- SnOHBr (R3m): r2SCAN+rVV10 magnetic moment per atom 0.0 Bohr magnetons per atom
- orthorhombic TiGd<sub>2</sub>O<sub>5</sub>: r2SCAN with independent particles and HSE06's gap, where absorption reaches 1 per μm (remark: by direct transitions alone, 0.13 eV above the indirect gap) absorption onset (α = 1 μm⁻¹) 5.28 eV
- Sr<sub>5</sub>P<sub>8</sub> (C2/m), substitutional Si impurity at the P site (SiP), Wyckoff position 4i (0.45, 0, 0.34), at the chemical potential limit that most favours the defect: r2SCAN+rVV10 with HSE06 band edges (remark: further charges may be stable) formation energy ΔE<sub>f</sub> with the Fermi level at the center of the bandgap -0.09 eV
- SrBr2·6H2O (P321): r2SCAN meta-GGA (remark: signs depend on the cell's orientation) nonlinear optical coefficient d<sub>11</sub> 0.35 pm/V
- zircon-type VScO<sub>4</sub> (I4<sub>1</sub>/amd): r2SCAN + spin-orbit coupling spin-splitting energy ΔE (VB) 0.00 meV, valence-band spin-splitting coefficient α 0.00 eV Å, energy separation of the spin-split conduction bands 0.00 meV, spin-splitting strength α in the conduction band 0.00 eV Å
- HfO2 (P42/nmc), (103) surface: r2SCAN meta-GGA E<sub>surf</sub> 1.4 J m-2
- Ag<sub>2</sub>BaAs<sub>2</sub> (I4/mmm), -0.8% axial strain in the [001] direction: PET-MAD-S 1.6 (machine-learned potential) E<sub>strained</sub> − E<sub>unstrained</sub> 0.299 meV per atom, σ<sub>uniaxial</sub> (tensile > 0) -0.486 GPa
- AgCuIn2Sn2S8 (Imm2): r2SCAN meta-GGA nearest-neighbour Cu–S distance 2.34 Å, nearest-neighbour Ag–S distance 2.45 Å, nearest-neighbour Sn–S distance 2.54 Å, nearest-neighbour In–S distance 2.59 Å
- Cu<sub>2</sub>SrO<sub>4</sub> (I4<sub>1</sub>/a): DFT-LDA (remark: doubtful) m<sub>e</sub>* 7.92 m₀
- La<sub>2</sub>CaTe<sub>2</sub> (P4/mbm): r2SCAN+rVV10 nearest-neighbour La–Te distance 3.25 Å, nearest-neighbour Ca–Te distance 3.29 Å
- wurtzite GaN, defect pair of a substitutional P impurity at the N site and a substitutional Be impurity at the Ga site (PN–BeGa): r2SCAN meta-GGA (remark: Be_Ga–P_N can rearrange into a lower defect) E<sub>bind</sub> (positive = bound) for Be<sub>Ga</sub><sup>0</sup> + P<sub>N</sub><sup>+</sup> ⇌ (Be<sub>Ga</sub>–P<sub>N</sub>)<sup>+</sup> 1.31 eV, E<sub>bind</sub> (positive = bound) for Be<sub>Ga</sub><sup>0</sup> + P<sub>N</sub><sup>0</sup> ⇌ (Be<sub>Ga</sub>–P<sub>N</sub>)<sup>0</sup> 1.16 eV, E<sub>bind</sub> (positive = bound) for Be<sub>Ga</sub><sup>-</sup> + P<sub>N</sub><sup>0</sup> ⇌ (Be<sub>Ga</sub>–P<sub>N</sub>)<sup>-</sup> 0.35 eV
- PdMg<sub>2</sub>O<sub>4</sub> (Imma): r2SCAN + spin-orbit coupling (remark: The undoped crystal's own electrons and holes change the coefficient by 10 μV/K or more up to 10¹⁹ per cm³ at 900 K, and the second set's often at heavier doping and lower temperature too. Those values hang on the gap, and on giving electrons and holes the same relaxation time. r2SCAN usually makes a gap too narrow. HSE06 gives these bands a gap of 2.47 eV) undoped Seebeck coefficient at 600 K -384 μV/K, undoped Seebeck coefficient at 900 K -256 μV/K
- Mg<sub>2</sub>Y<sub>2</sub>La (Cmcm): r2SCAN meta-GGA compression modulus 37 GPa
- Ge/ZnSe on a (110) Si<sub>0.0625</sub>Ge<sub>0.9375</sub> substrate: HSE06 + spin-orbit coupling E<sub>v</sub>(first layer) - E<sub>v</sub>(second layer) 1.563 eV, computed band gap E<sub>g</sub> of the first layer 0.698 eV, computed band gap E<sub>g</sub> of the second layer 2.331 eV [measured: the interface of Ge with ZnSe: valence band offset = 1.44 eV (Ge's edge is the higher, Ge overlayer on cleaved ZnSe, photoemission)]
- Al<sub>3</sub>Ga<sub>2</sub>P<sub>3</sub>Sb<sub>2</sub> (R3m): r2SCAN meta-GGA computed direct gap E<sub>g</sub>,dir 0.163 eV
- SnGe<sub>3</sub>Se<sub>3</sub>Te (R3m): SevenNet-l3i5 (machine-learned potential) compression modulus 36 GPa